First-principles data

Formula	Space group	Theory	Total magnetic moment per formula unit [μB]
In4S3	Pnnm	DFT-r2SCAN	0.00
CrOF	P21/m	r2SCAN+U	0.00